1. chalcopyrite CuAlTe₂: r2SCAN+rVV10 and r2SCAN largest shear thickness coupling k2 0.0 %, largest clamped film e31f 0.03 C/m², largest harvesting figure 0 GPa
2. Hf₂Co [I4/mcm, no. 140]: hybrid DFT (HSE06) volume 17.9 Å³ per atom